DFT results

## MnTe₂S₆ (C2/m)
r2SCAN+rVV10 shifted to the HSE06 gap results
computed absorption onset relative to the band gap: 0.32 eV
photon energy at which the direct absorption coefficient reaches 10 μm⁻¹: 1.22 eV
absorption coefficient at 589 nm from direct transitions: 30 per μm
theoretical maximum power conversion efficiency of a 0.5 μm thick solar cell from direct absorption: 2.6 %

## Bi₂FeTiO₆ (P2₁/c)
r2SCAN+U shifted to the HSE06 gap results
computed absorption onset relative to the band gap: 0.30 eV
photon energy at which the direct absorption coefficient reaches 10 μm⁻¹: 3.61 eV
absorption coefficient at 589 nm from direct transitions: 0.00 per μm
theoretical maximum power conversion efficiency of a 0.5 μm thick solar cell from direct absorption: 8.9 %

## Na₂MgPuS₄ (P2/m)
r2SCAN shifted to the HSE06 gap results
computed absorption onset relative to the band gap: 0.05 eV
photon energy at which the direct absorption coefficient reaches 10 μm⁻¹: 2.80 eV
absorption coefficient at 589 nm from direct transitions: 1.3 per μm
theoretical maximum power conversion efficiency of a 0.5 μm thick solar cell from direct absorption: 20.5 %

## AmBr₂F (Cm)
r2SCAN+rVV10 shifted to the HSE06 gap results
computed absorption onset relative to the band gap: 0.03 eV
photon energy at which the direct absorption coefficient reaches 10 μm⁻¹: 2.64 eV
absorption coefficient at 589 nm from direct transitions: 0.00 per μm
theoretical maximum power conversion efficiency of a 0.5 μm thick solar cell from direct absorption: 10.9 %

## CaNiPtO4 (Imma)
r2SCAN+U shifted to the HSE06 gap results
computed absorption onset relative to the band gap: 0.59 eV
photon energy at which the direct absorption coefficient reaches 10 μm⁻¹: 4.29 eV
absorption coefficient at 589 nm from direct transitions: 0.00 per μm
theoretical maximum power conversion efficiency of a 0.5 μm thick solar cell from direct absorption: 2.2 %

## dinitrogen monoxide (Pnma)
r2SCAN+rVV10 shifted to the HSE06 gap results
computed absorption onset relative to the band gap: 0.15 eV
photon energy at which the direct absorption coefficient reaches 10 μm⁻¹: 7.75 eV
absorption coefficient at 589 nm from direct transitions: 0.00 per μm
theoretical maximum power conversion efficiency of a 0.5 μm thick solar cell from direct absorption: 0.0 %

## Na₂Pb₃CeSe₆ (C2/m)
r2SCAN+rVV10 shifted to the HSE06 gap results
computed absorption onset relative to the band gap: 0.47 eV
photon energy at which the direct absorption coefficient reaches 10 μm⁻¹: 2.07 eV
absorption coefficient at 589 nm from direct transitions: 13 per μm
theoretical maximum power conversion efficiency of a 0.5 μm thick solar cell from direct absorption: 19.0 %

## RbTlCuBr₄ (P1̄)
r2SCAN+rVV10 shifted to the HSE06 gap results
computed absorption onset relative to the band gap: 0.13 eV
photon energy at which the direct absorption coefficient reaches 10 μm⁻¹: 1.73 eV
theoretical maximum power conversion efficiency of a 0.5 μm thick solar cell from direct absorption: 26.5 %

## MgTlSb (Pnma)
r2SCAN+rVV10 shifted to the HSE06 gap results
computed absorption onset relative to the band gap: 0.53 eV
photon energy at which the direct absorption coefficient reaches 10 μm⁻¹: 1.51 eV
absorption coefficient at 589 nm from direct transitions: 80 per μm
theoretical maximum power conversion efficiency of a 0.5 μm thick solar cell from direct absorption: 13.3 %

## K₂BaCd₂Te₄ (C2/m)
r2SCAN+rVV10 shifted to the HSE06 gap results
computed absorption onset relative to the band gap: 0.25 eV
photon energy at which the direct absorption coefficient reaches 10 μm⁻¹: 3.06 eV
absorption coefficient at 589 nm from direct transitions: 0.53 per μm
theoretical maximum power conversion efficiency of a 0.5 μm thick solar cell from direct absorption: 17.2 %

## Rb₂NdPuTe₄ (P2/m)
r2SCAN+rVV10 shifted to the HSE06 gap results
remark: 4f levels left out
computed absorption onset relative to the band gap: 0.24 eV
photon energy at which the direct absorption coefficient reaches 10 μm⁻¹: 3.00 eV
absorption coefficient at 589 nm from direct transitions: 0.66 per μm
theoretical maximum power conversion efficiency of a 0.5 μm thick solar cell from direct absorption: 17.0 %

## NaBaInS₃ (Cmcm)
r2SCAN+rVV10 shifted to the HSE06 gap results
computed absorption onset relative to the band gap: 0.12 eV
photon energy at which the direct absorption coefficient reaches 10 μm⁻¹: 4.29 eV
absorption coefficient at 589 nm from direct transitions: 0.00 per μm
theoretical maximum power conversion efficiency of a 0.5 μm thick solar cell from direct absorption: 7.7 %

## W3Te2Se4 (P-6m2)
r2SCAN shifted to the HSE06 gap+SOC results
computed absorption onset relative to the band gap: 0.53 eV
photon energy at which the direct absorption coefficient reaches 10 μm⁻¹: 1.88 eV
absorption coefficient at 589 nm from direct transitions: 17 per μm
theoretical maximum power conversion efficiency of a 0.5 μm thick solar cell from direct absorption: 18.0 %

## NaBiTe₂ (R3̄m)
r2SCAN shifted to the HSE06 gap+SOC results
computed absorption onset relative to the band gap: 0.12 eV
photon energy at which the direct absorption coefficient reaches 10 μm⁻¹: 1.23 eV
absorption coefficient at 589 nm from direct transitions: 31 per μm
theoretical maximum power conversion efficiency of a 0.5 μm thick solar cell from direct absorption: 24.7 %

## C₂₄H₂₈N₄O₁₄ (P1)
r2SCAN+rVV10 shifted to the HSE06 gap results
computed absorption onset relative to the band gap: 0.12 eV
photon energy at which the direct absorption coefficient reaches 10 μm⁻¹: 4.49 eV
absorption coefficient at 589 nm from direct transitions: 0.00 per μm
theoretical maximum power conversion efficiency of a 0.5 μm thick solar cell from direct absorption: 3.8 %

## Tl₂CdBr₈ (C2/m)
r2SCAN+rVV10 shifted to the HSE06 gap results
computed absorption onset relative to the band gap: 0.08 eV
photon energy at which the direct absorption coefficient reaches 10 μm⁻¹: 3.13 eV
absorption coefficient at 589 nm from direct transitions: 0.00 per μm
theoretical maximum power conversion efficiency of a 0.5 μm thick solar cell from direct absorption: 14.9 %